Simulation summary

BaCa2Ti2H14 (I4/mmm, no. 139)
functional: HSE06
computed smallest direct band-gap energy Eg,dir: 3.30 eV

ordered Ta0.5Nb0.5W (P2/m, no. 10)
functional: PBE
bulk modulus B: 242 GPa

PbHfN2 (Ima2)
functional: PBE
remark: doubtful
hole effective mass mh* harmonically averaged over directions: 1.227 m_0

Bi2SnSe4 (R3m)
functional: r²SCAN+rVV10
average volume per atom: 29 Å³/atom